[r²SCAN+rVV10] RhSeF (space group P3m1): energy above hull = 0.0 meV/atom, cohesive energy = 4.27 eV/atom, density = 6.92 g/cm³
[PET-OMAD-S+D3(BJ) (machine-learned potential)] Be₃ZnTe₃S (space group Ima2): bulk modulus = 67 GPa
[r2SCAN] HfGeF6 (space group Fm-3m): shear modulus = 17.7 GPa, Young's modulus = 48.7 GPa, Poisson ratio = 0.38, density = 3.98 g/cm³, hydrostatic bulk modulus = 65.0 GPa, universal anisotropy index = 8.5
[r²SCAN+rVV10] Hg₂GeTe₄ (space group I4̄): energy above hull = 0.0 meV/atom, cohesive energy = 2.35 eV/atom, density = 7.17 g/cm³, formation energy with spin-orbit coupling = -0.137 eV/atom
[r2SCAN] Hf7Zr3 (space group Immm): reflectance (450 nm) = 52 %, reflectance (550 nm) = 55 %, reflectance (633 nm) = 55 %, reflectance (650 nm) = 56 %
[r2SCAN] B₂PAs (space group I4̄2d), -0.8% uniaxial strain along [001]: calculated smallest direct gap = 1.433 eV
[r²SCAN+rVV10] HfZrSnO₆ (space group P3̄1c): volume = 12.3 Å³/atom
[r²SCAN+SOC] Ba₃GeO₅ (space group P4̄3m), n-type carriers: Seebeck coefficient at 300 K (doping 1e+18 per cm³) = -381 μV/K, Seebeck coefficient at 300 K (doping 1e+19 per cm³) = -193 μV/K, Seebeck coefficient at 300 K (doping 1e+20 per cm³) = -58 μV/K
[r²SCAN+rVV10] Sb₂Si₃O₉ (space group P6₃/m): shear modulus = 43 GPa, Young's modulus = 101 GPa
[PBEsol] CaTlO₆Br (space group P312): lowest optical phonon at the zone centre (negative if imaginary) = 26.47 cm⁻¹
[r2SCAN] AgRhF₅ (space group C2/c): elastic constant (C44) = 2.7 GPa, elastic constant (C55) = 16.8 GPa, elastic constant (C66) = 6.2 GPa, elastic constant (C15) = -1.1 GPa, elastic constant (C25) = 2.9 GPa, elastic constant (C35) = -17.0 GPa
[vdW-DF-C09] TiSnTaSe₆ (space group P3m1), +2% biaxial strain in the (10-10) plane: density of states within about 0.2 eV of the Fermi level = 0.338 states/eV per atom